Task: estimate the DFT-r2SCAN result for Sr$_2$BiIrO$_6$ (R$\bar{3}$).
Answer: field gradient Vzz (Sr) 4.98 ×10²¹ V/m², field gradient's asymmetry (Sr) 0.00, quadrupole coupling size (Sr) 36.7 MHz, highest NQR line (Sr) 6.12 MHz and field gradient's asymmetry (Bi) 0.00

Q: What does r²SCAN+rVV10 give for C$_{14}$H$_{15}$NO$_2$ (Aea2)?
A: The field gradient Vzz (O) is 17.5 ×10²¹ V/m², the field gradient's asymmetry (O) is 0.77, the quadrupole coupling size (O) is 10.8 MHz, the highest NQR line (O) is 2.97 MHz, the field gradient Vzz (N) is -11.1 ×10²¹ V/m² and the field gradient's asymmetry (N) is 0.08.

Q: What does r²SCAN+rVV10 give for C$_{20}$H$_{22}$Br$_2$I$_2$N$_8$O$_4$S$_2$ (P$\bar{1}$)?
A: The field gradient Vzz (S) is 2.14 ×10²¹ V/m², the field gradient's asymmetry (S) is 0.58, the quadrupole coupling size (S) is 3.59 MHz, the highest NQR line (S) is 1.89 MHz, the field gradient Vzz (I) is 126 ×10²¹ V/m² and the field gradient's asymmetry (I) is 0.01.

Task: estimate the DFT-r2SCAN result for X2-Sc2SiO5 (C2/c).
Answer: field gradient Vzz (Si) 0.92 ×10²¹ V/m² and field gradient's asymmetry (Si) 0.25

Q: What does DFT-r2SCAN give for Fe7GaAl4 (P-3m1)?
A: The field gradient Vzz (Ga) is 5.13 ×10²¹ V/m², the field gradient's asymmetry (Ga) is 0.00, the quadrupole coupling size (Ga) is 21.2 MHz and the highest NQR line (Ga) is 10.6 MHz.

Task: estimate the r²SCAN+rVV10 result for La$_2$IrS (R$\bar{3}$m).
Answer: field gradient Vzz (La) -3.57 ×10²¹ V/m², field gradient's asymmetry (La) 0.00, quadrupole coupling size (La) 17.8 MHz, highest NQR line (La) 3.81 MHz, field gradient Vzz (S) -0.08 ×10²¹ V/m² and field gradient's asymmetry (S) 0.00

Task: estimate the r²SCAN+rVV10 result for Ca(SH)Br (P6$_3$mc).
Answer: field gradient Vzz (Br) -4.32 ×10²¹ V/m², field gradient's asymmetry (Br) 0.00, quadrupole coupling size (Br) 32.2 MHz and highest NQR line (Br) 16.1 MHz

Q: What does DFT-r2SCAN give for V$_3$Mn (Pm$\bar{3}$n)?
A: The field gradient Vzz (V) is 4.81 ×10²¹ V/m², the field gradient's asymmetry (V) is 0.00, the quadrupole coupling size (V) is 6.05 MHz, the highest NQR line (V) is 1.30 MHz and the field gradient Vzz (Mn) is 0.00 ×10²¹ V/m².

Q: What does DFT-r2SCAN give for La$_2$Pt$_2$In (P4/mbm)?
A: The field gradient Vzz (La) is -5.16 ×10²¹ V/m², the quadrupole coupling size (La) is 25.7 MHz, the highest NQR line (La) is 5.36 MHz, the field gradient Vzz (In) is 4.40 ×10²¹ V/m² and the field gradient's asymmetry (In) is 0.00.

Q: What does r²SCAN+rVV10 give for FrLi$_2$As (Pmmn)?
A: The field gradient Vzz (As) is 5.63 ×10²¹ V/m², the field gradient's asymmetry (As) is 0.48, the quadrupole coupling size (As) is 42.3 MHz and the highest NQR line (As) is 22.0 MHz.

Task: estimate the DFT-r2SCAN result for Li$_4$PdGeO$_6$ (C2).
Answer: field gradient Vzz (Ge) 1.33 ×10²¹ V/m², field gradient's asymmetry (Ge) 0.81, quadrupole coupling size (Ge) 6.32 MHz and highest NQR line (Ge) 0.996 MHz

Q: What does DFT-r2SCAN give for Zr2Zn2Ga (P4/mbm)?
A: The field gradient Vzz (Zr) is -10.3 ×10²¹ V/m², the field gradient's asymmetry (Zr) is 0.37, the quadrupole coupling size (Zr) is 43.8 MHz, the highest NQR line (Zr) is 12.8 MHz, the field gradient Vzz (Zn) is -5.39 ×10²¹ V/m² and the field gradient's asymmetry (Zn) is 0.73.

Q: What does DFT-r2SCAN give for ScTa$_2$NbC$_4$ (P2/m)?
A: The field gradient Vzz (Sc) is 0.26 ×10²¹ V/m², the field gradient's asymmetry (Sc) is 0.30, the quadrupole coupling size (Sc) is 1.36 MHz, the highest NQR line (Sc) is 0.289 MHz, the field gradient Vzz (Nb) is -2.55 ×10²¹ V/m² and the field gradient's asymmetry (Nb) is 0.30.

Task: estimate the DFT-r2SCAN result for NaCuZrSe$_2$S (Cmcm).
Answer: field gradient Vzz (Na) 0.176 ×10²¹ V/m², field gradient's asymmetry (Na) 0.02, quadrupole coupling size (Na) 0.443 MHz, highest NQR line (Na) 0.221 MHz, field gradient Vzz (Cu) 1.81 ×10²¹ V/m² and field gradient's asymmetry (Cu) 0.50

Task: estimate the DFT-r2SCAN result for La2Ni16In (R3m).
Answer: field gradient Vzz (In) 3.75 ×10²¹ V/m², field gradient's asymmetry (In) 0.00, quadrupole coupling size (In) 70.1 MHz and highest NQR line (In) 11.7 MHz

Task: estimate the r²SCAN+U result for ZrMoO4 (C2/m).
Answer: field gradient Vzz (Zr) 6.56 ×10²¹ V/m², field gradient's asymmetry (Zr) 0.68, quadrupole coupling size (Zr) 27.9 MHz, highest NQR line (Zr) 7.79 MHz, field gradient Vzz (Mo) -9.31 ×10²¹ V/m² and field gradient's asymmetry (Mo) 0.27

Q: What does DFT-r2SCAN give for HfFe6Al6 (Immm)?
A: The field gradient Vzz (Hf) is -6.27 ×10²¹ V/m², the field gradient's asymmetry (Hf) is 0.37, the quadrupole coupling size (Hf) is 511 MHz and the highest NQR line (Hf) is 108 MHz.

Q: What does r²SCAN+U give for CoAlOsO$_6$ (P$\bar{3}$1c)?
A: The field gradient Vzz (O) is 3.58 ×10²¹ V/m², the field gradient's asymmetry (O) is 0.42, the quadrupole coupling size (O) is 2.21 MHz and the highest NQR line (O) is 0.643 MHz.

Task: estimate the DFT-r2SCAN result for Ba(BrO$_3$)$_2$·H$_2$O (C2/c).
Answer: field gradient Vzz (Ba) 6.21 ×10²¹ V/m², field gradient's asymmetry (Ba) 0.68, quadrupole coupling size (Ba) 35.4 MHz, highest NQR line (Ba) 19.0 MHz, field gradient Vzz (H) 3.86 ×10²¹ V/m² and field gradient's asymmetry (H) 0.12

Task: estimate the DFT-r2SCAN result for Sc$_2$Zr$_3$Si$_4$ (P2$_1$/c).
Answer: field gradient Vzz (Sc) 1.61 ×10²¹ V/m², field gradient's asymmetry (Sc) 0.93, quadrupole coupling size (Sc) 8.59 MHz and highest NQR line (Sc) 1.67 MHz

Task: estimate the r²SCAN+U+rVV10 result for K2NaCu2Cl6 (C2/m).
Answer: field gradient Vzz (K) -0.85 ×10²¹ V/m², field gradient's asymmetry (K) 0.38, quadrupole coupling size (K) 1.24 MHz, highest NQR line (K) 0.635 MHz, field gradient Vzz (Na) -0.51 ×10²¹ V/m² and field gradient's asymmetry (Na) 0.84

Task: estimate the DFT-r2SCAN result for AgW$_3$O$_9$F (Cc).
Answer: field gradient Vzz (Ag) -9.03 ×10²¹ V/m², field gradient's asymmetry (Ag) 0.06, field gradient Vzz (F) 11.1 ×10²¹ V/m² and field gradient's asymmetry (F) 0.01

Task: estimate the DFT-r2SCAN result for Na$_2$ScInO$_4$ (P2/m).
Answer: field gradient Vzz (Sc) 1.98 ×10²¹ V/m², field gradient's asymmetry (Sc) 0.69, quadrupole coupling size (Sc) 10.6 MHz, highest NQR line (Sc) 2.15 MHz, field gradient Vzz (In) 4.90 ×10²¹ V/m² and field gradient's asymmetry (In) 0.10

Task: estimate the r²SCAN+rVV10 result for FrLiTe (P4/nmm).
Answer: field gradient Vzz (Te) 0.145 ×10²¹ V/m² and field gradient's asymmetry (Te) 0.00